Computed values

## Ba6Zn2O [P21/c]
r2SCAN+rVV10 results
volume of the conventional unit cell: 693.7 Å³
number of formula units Z: 2

## tetragonal Hf7Zn6 intermetallic [#139]
r²SCAN results
unit cell volume: 469.8 Å³
number of formula units Z: 2

## trigonal Ge3C [#156]
MACE-MPA-0 (machine-learned potential) results
unit cell volume: 137.4 Å³
number of formula units Z: 2
volume per atom: 17.18 Å³

## MgRhSn4 [I4/mcm]
r²SCAN results
unit cell volume (Z = 4): 536.4 Å³
volume per atom: 22.35 Å³

## HfTiPd4 [Cmmm]
PBEsol results
unit cell volume (12 atoms): 188.5 Å³

## trigonal NiAgBi2 intermetallic [#164]
PBEsol results
cell volume V (4 atoms): 87.59 Å³
volume per atom: 21.90 Å³

## WTa2 [Fmmm]
PET-OMat-S (machine-learned potential) results
cell volume: 209.7 Å³
number of formula units Z: 4
volume per atom: 17.47 Å³

## InP (indium(III) phosphide)
TPSS results
unit cell volume (8 atoms): 210.5 Å³

## Ge2SSe2Te [P3m1]
rev-vdW-DF2 results
conventional cell volume: 144.4 Å³
number of formula units Z: 1

## tetragonal Ca2Ir4ZnPb3 intermetallic [#115]
r²SCAN results
volume of the unit cell (Z = 1): 215.1 Å³

## hexagonal Ti6BBi2 [#189]
r²SCAN results
unit cell volume (Z = 1): 157.6 Å³

## monoclinic Cu2Rh2Al7 intermetallic [#12]
PET-OMat-S (machine-learned potential) results
volume of the unit cell: 319.0 Å³
number of formula units Z: 2
volume per atom: 14.50 Å³

## Mg7Si4O14(OH)2 [C2]
LAK results
unit cell volume (Z = 2): 540.6 Å³

## rhombohedral rubidium gold plutonium chloride Rb5AuPu6Cl36 [#146]
r2SCAN+U results
unit cell volume (hexagonal axes, 144 atoms): 4864 Å³
volume per atom: 33.78 Å³

## hexagonal Na2Cu2SeTe [#187]
OFR2 results
unit cell volume: 127.0 Å³
number of formula units Z: 1

## tetragonal strontium manganese indium phosphide SrMnInP [#129]
PET-OMat-S (machine-learned potential) results
unit cell volume: 186.0 Å³
number of formula units Z: 2
volume per atom: 23.25 Å³

## tetragonal ZrRh2Ag intermetallic [#123]
PBEsol results
unit-cell volume (Z = 1): 62.44 Å³

## rhombohedral CdTlPSe [#160]
PET-MAD-S 1.6 (machine-learned potential) results
unit cell volume (hexagonal axes): 339.8 Å³
number of atoms in the cell: 12

## BaAl4GeSi2 [P4/mmm]
optB88-vdW results
unit cell volume: 177.2 Å³
number of formula units Z: 1

## Rb4Ag2PbBi [Amm2]
r2SCAN+rVV10 results
cell volume V: 622.4 Å³
number of atoms in the cell: 16
volume per atom: 38.90 Å³

## In2S3 [I41md]
r²SCAN results
unit cell volume: 616.2 Å³
number of formula units Z: 4
volume per atom: 30.81 Å³

## hexagonal titanium vanadium molybdenum nitride Ti2VMoN4 [#187]
PBEsol results
cell volume V (8 atoms): 74.34 Å³

## Yb2ScInO [P4/mmm]
PBEsol+U results
unit cell volume: 96.43 Å³
number of formula units Z: 1

## cubic Y2CuAl intermetallic [#225]
PBEsol results
unit cell volume: 350.7 Å³
number of atoms in the cell: 16